First-principles data

According to r2SCAN meta-GGA, La₃CoPt (space group P2₁/c, no. 14) has a La 5d contribution to N(EF) in states per eV per La atom of 0.76, a La 4f contribution to N(EF) in states per eV per La atom of 0.086, a Co 3d contribution to N(EF) in states per eV per Co atom of 0.43 and a Pt 5d contribution to N(EF) in states per eV per Pt atom of 0.13.
According to r2SCAN+rVV10, In₄GaBi₂ (space group Cmmm, no. 65) has an In 5s contribution to N(EF) in states per eV per In atom of 0.15, an In 5p contribution to N(EF) in states per eV per In atom of 0.21, a Ga 4s contribution to N(EF) in states per eV per Ga atom of 0.15, a Ga 4p contribution to N(EF) in states per eV per Ga atom of 0.17, a Bi 6s contribution to N(EF) in states per eV per Bi atom of 0.036 and a Bi 6p contribution to N(EF) in states per eV per Bi atom of 0.58.
At the r2SCAN meta-GGA level, LaPd₆Au (space group P4/mmm, no. 123) shows a La 5d contribution to N(EF) in states per eV per La atom of 0.26, a La 4f contribution to N(EF) in states per eV per La atom of 0.022, a Pd 4d contribution to N(EF) in states per eV per Pd atom of 0.58 and an Au 5d contribution to N(EF) in states per eV per Au atom of 0.20.
According to r2SCAN meta-GGA, LaEuIr₂B₂N₂ (space group P4mm, no. 99) has a N 2p contribution to N(EF) in states per eV per N atom of 0.11.
At the r2SCAN meta-GGA level, Zr₄Ni₂Al₅ (space group P2/m, no. 10) shows a Zr 4d contribution to N(EF) in states per eV per Zr atom of 0.68, a Ni 3d contribution to N(EF) in states per eV per Ni atom of 0.39 and an Al 3p contribution to N(EF) in states per eV per Al atom of 0.24.
According to r2SCAN meta-GGA, Ca11Zn4In9 (space group Cmmm) has a Ca 3d contribution to N(EF) in states per eV per Ca atom of 0.39, a Zn 3d contribution to N(EF) in states per eV per Zn atom of 0.006, an In 5s contribution to N(EF) in states per eV per In atom of 0.032 and an In 5p contribution to N(EF) in states per eV per In atom of 0.42.
According to r2SCAN+rVV10, HgBiSb (space group C2/m) has a Hg 5d contribution to N(EF) in states per eV per Hg atom of 0.005, a Bi 6s contribution to N(EF) in states per eV per Bi atom of 0.015, a Bi 6p contribution to N(EF) in states per eV per Bi atom of 0.17, a Sb 5s contribution to N(EF) in states per eV per Sb atom of 0.012 and a Sb 5p contribution to N(EF) in states per eV per Sb atom of 0.17.
According to r2SCAN meta-GGA, Mg₂Pd₈Al (space group C2/m, no. 12) has a Pd 4d contribution to N(EF) in states per eV per Pd atom of 0.25 and an Al 3p contribution to N(EF) in states per eV per Al atom of 0.33.